Computed values

According to r2SCAN, CrB-type YSi (remark: without LO-TO splitting) has a highest Γ-point phonon frequency of 339 1/cm.
At the r2SCAN+rVV10 level, CrBi3As (P-1) shows an atomic volume of 28 Å³ per atom.
According to r2SCAN, SiO<sub>2</sub>/HfO<sub>2</sub> (amorphous, oxide dipole layer with Ba/Y = 75/25) (remark: a learned potential made the glass) has an added stack thickness Δt of 2.96 angstrom and an excess energy per cation over the crystalline oxide of -1.12 eV.
According to r2SCAN, MgCd7O8 (P3m1) has a number of electrons in occupied 4d states per Cd atom of 9.9, a VBM-referenced center of mass of the occupied Cd 4d partial DOS of -6.44 eV, a number of electrons in occupied 2p states per O atom of 5.4 and a VBM-referenced center of mass of the occupied O 2p partial DOS of -1.87 eV.
According to r2SCAN+rVV10, SnMg<sub>3</sub>SeTe<sub>3</sub> (Pmm2) has a ΔE<sub>f</sub> of -0.8 eV atom⁻¹.
According to LDA, a neutral Nb-on-Au antisite in Nb2RhAu2 (Immm) (35-atom cell) has a density of states within about 0.4 eV of the Fermi energy of 0.738 states/eV per atom.
At the r2SCAN level, Er<sub>3</sub>Si<sub>5</sub>/AlGaSb<sub>2</sub>(001) shows an energy per unit interface area of 0.363 J/m2.
According to HSE06, B<sub>4</sub>As<sub>3</sub>P (Cm) has a maximum zone-centre phonon frequency ω<sub>max</sub> of the modelled cell of 761.9 1/cm and an enthalpy of mixing ΔH<sub>mix</sub> from the P63mc end members BAs and BP of 13.13 meV per atom.
According to r2SCAN, Co<sub>3</sub>Si (Fm-3m) has a shear modulus of elasticity of 102 GPa, a Young modulus of 266 GPa, a Poisson's ratio of 0.30, a density ρ of 7.99 g/cm³, a bulk modulus of elasticity of 225 GPa and an A<sub>U</sub> of 1.2.
According to r2SCAN, ErFe2B2 (I4/mmm) (remark: without LO-TO splitting) has a highest Γ-point phonon frequency of 556 1/cm.
At the HSE06 level, CuNbS<sub>3</sub> (Cmcm) shows a calculated bandgap of 0.0 eV.
According to r2SCAN, Ca<sub>2</sub>ZnGa<sub>4</sub>Al<sub>3</sub> (P-4m2) has a ΔE<sub>f</sub> of -0.4 eV atom⁻¹.
According to r2SCANh, Be<sub>4</sub>Ga<sub>2</sub>Ge<sub>3</sub>SiN<sub>10</sub> (P2<sub>1</sub>) has an atomic volume of 9 Å³ per atom.
According to r2SCAN, Ba3Mg8Zn3 (Immm) has a volume-normalised absorption cross-section of a small spherical particle in water over 400–700 nm of 22 μm²/μm³ and a volume-normalised absorption cross-section of a small spherical particle in water over 700–1350 nm of 4.8 μm²/μm³.
According to PET-MAD-S 1.6+D3(BJ) (machine-learned potential), CdHg<sub>4</sub>Se<sub>5</sub> (I-4) (-3% biaxial strain in the (001) plane) has an E<sub>strain</sub> of 4.940 meV per atom and an average in-plane stress (tensile positive) of -0.977 GPa.
According to r2SCAN, SrIn<sub>2</sub>O<sub>4</sub> (Pnma) has a thermal pressure coefficient along the a axis at 300 K of 4.1 MPa/K, a thermal pressure coefficient along the b axis at 300 K of 4.0 MPa/K and a thermal pressure coefficient along the c axis at 300 K of 3.8 MPa/K.
At the r2SCAN level, VFeNiSi (F-43m) shows a bare conduction-electron plasma energy E<sub>p</sub> of 3.44 eV, a smallest eigenvalue of the unscreened plasma frequency tensor of 3.35 eV, a lowest plasmon energy ħω_pl of 20.81 eV, a solar absorptance at zero transmittance of 47 %, a luminous transmittance T<sub>lum</sub> for a 10 nm thin film of 20 % and a mean imaginary dielectric constant ε₂ due to interband transitions at wavelengths of 800 to 2500 nm of 29.
At the r2SCAN level, rutile VO<sub>2</sub> (P4<sub>2</sub>/mnm) (+2.4% uniaxial strain along [110]) shows a magnetization M of 0.3 μ_B/atom.
According to HSE06, Co<sub>2</sub>PdNi<sub>4</sub> (I4mm) has a magnetization M of 1.1 μ_B/atom.
At the r2SCAN level, Fe<sub>3</sub>RhIr<sub>2</sub> (Cmmm) shows a C44 of 158 GPa, a C55 of 158 GPa and a C66 of 47.1 GPa.
According to r2SCAN+rVV10, a 2D form of Sb<sub>2</sub>S<sub>3</sub> (P2<sub>1</sub>/m) (2 layers) has a cleavage energy of 0.4 J/m2.
According to HSE06 + SOC, electron transport in AuGaO<sub>2</sub> (R-3m) has a Seebeck coefficient (1e+18 cm⁻³ doping, 900 K) of -438 μV/K, a Seebeck coefficient (1e+19 cm⁻³ doping, 900 K) of -336 μV/K and a Seebeck coefficient (1e+20 cm⁻³ doping, 900 K) of -156 μV/K.
At the r2SCAN+rVV10 level, amorphous Zn58Sn30Ga12 oxide (remark: a learned potential made the glass; this method failed its lab check; its conductivities tend to be low) shows an Allen–Feldman κ at 600 K of 0.895 W/(m·K).
According to r2SCAN+rVV10, KAgCd<sub>2</sub>Cl<sub>6</sub> (C2/c) has an atomic volume of 28 Å³ per atom.